Computed values

With r²SCAN, we obtain for LiAl(PO4)F (P-1) a density ρ of 3.11 g/cm^3, a decomposition energy (negative if stable) of -27 meV/atom and a crystal binding energy relative to isolated atoms of 5.56 eV/atom. Measurements on LiAl(PO4)F (P-1) find a density of 3.05 g/cm³ (amblygonite, typical average for mineral).
With r²SCAN, we obtain for LiRh2Sb (F-43m) a density ρ of 9.25 g/cm^3, a decomposition energy (negative if stable) of 340 meV/atom, a crystal binding energy relative to isolated atoms of 4.01 eV/atom and a N(EF) of 0.78 per eV per atom.
With r²SCAN, we obtain for NiI (P-3m1) a density ρ of 6.03 g/cm^3, a crystal binding energy relative to isolated atoms of 2.94 eV/atom and a N(EF) of 0.751 per eV per atom.
With r2SCAN+rVV10, we obtain for CsTlPo2 (I4/mcm) a density ρ of 7.55 g/cm^3, a decomposition energy (negative if stable) of 48 meV/atom and a crystal binding energy relative to isolated atoms of 2.57 eV/atom.